When interstitial Co in GGG (GGG) is calculated with r²SCAN, the V(host + one Co atom) − V(host) is 18.6 Å^3 and the net spin moment change of the simulation cell after inserting one cobalt atom is 1 μB.